* rubidium chloride (space group F4̄3m): PBEsol volume of the conventional unit cell 386.5 Å³, number of atoms in the cell 8, volume per atom 48.31 Å³
* Zn₂MoO₄(TeO₃) (space group P2₁): revPBE+D3 (remark: D3 may have made this false) volume of the conventional unit cell (22 atoms) 313.1 Å³
* SiGe₅Sb₈ (space group Pm): SCAN volume of the conventional unit cell (14 atoms) 428.6 Å³, volume per atom 30.62 Å³
* zinc germanium nitride (space group P3m1): PBEsol volume of the conventional unit cell (Z = 1) 46.20 Å³
* CaSc₃Zn₈ (space group Pmmm): r2SCAN+rVV10 volume of the conventional unit cell 211.6 Å³, number of atoms in the cell 12
* Nb₅WMo₆ (space group Immm): r²SCAN volume of the conventional unit cell (Z = 2) 396.2 Å³
* Hf₃TiZn₄ (space group Im3̄m): r²SCAN volume of the conventional unit cell (16 atoms) 273.5 Å³, volume per atom 17.10 Å³
* C15 HfNi2 (space group Fd-3m): PET-OMat-S (machine-learned potential) volume of the conventional unit cell (Z = 8) 328.9 Å³
* Tl₂Zr₃S₆ (space group C2/m): r²SCAN volume of the conventional unit cell (Z = 2) 542.1 Å³
* NaAu₄Sb₂ (space group R3̄m): SevenNet-0 (machine-learned potential) volume of the conventional unit cell (hexagonal axes) 479.3 Å³, number of formula units Z 3
* orthorhombic germanium monosulfide: LDA volume of the conventional unit cell 151.6 Å³, number of formula units Z 4
* Sn6SiO8 (space group P63mc): HSE06 volume of the conventional unit cell 553.8 Å³, number of formula units Z 2, volume per atom 18.46 Å³
* Ta₃Os (space group Pm3̄n): r²SCAN volume of the conventional unit cell 135.8 Å³, number of atoms in the cell 8
* C28H30O2S2 (space group P-1): r2SCAN+rVV10 volume of the conventional unit cell 569.2 Å³, number of atoms in the cell 62
* Ta₅Sb₄ (space group I4/m): r²SCAN volume of the conventional unit cell (Z = 2) 379.3 Å³
* Cr₃MnRh₁₂ (space group P4/mmm): r²SCAN volume of the conventional unit cell (16 atoms) 217.9 Å³, volume per atom 13.62 Å³
* CaZn₁₁Ga (space group C2/m): r²SCAN volume of the conventional unit cell (Z = 2) 403.8 Å³
* Ti₃W₉Al₄ (space group C2): MACE-MPA-0 (machine-learned potential) volume of the conventional unit cell (32 atoms) 498.8 Å³
* LiHf₂O₃(BO₃) (space group Pc): r²SCAN volume of the conventional unit cell (20 atoms) 201.6 Å³
* wurtzite indium phosphide: r2SCAN+D3(BJ) volume of the conventional unit cell 101.5 Å³, number of atoms in the cell 4
* Zr₅Pb₃Sn (space group P6₃/mcm): r²SCAN volume of the conventional unit cell 415.1 Å³, number of atoms in the cell 18
* rock-salt lithium hydride: PET-OMATPES (a learned potential that was trained on r2SCAN), at its own relaxed structure and not DFT's volume of the conventional unit cell 62.48 Å³, number of atoms in the cell 8
* Li4Pb2S5O (space group Cm): HSE06 volume of the conventional unit cell 495.8 Å³, number of formula units Z 2
* Sr2CO4 (space group P-3m1): r²SCAN volume of the conventional unit cell 180.9 Å³, number of atoms in the cell 14